First-principles data

formula	space group	method	unit cell volume (Z = 2) [Å³]	volume per atom [Å³]
ZnMnSe2	Pmn21	r2SCAN+rVV10	188.2	23.53